First-principles data

CaMg5ZnCu intermetallic (space group C2/c) by HSE12s (remark: doubtful: it includes the strain energy of another functional's geometry) -> energy relative to the ordered Imm2 structure 1.678 meV per atom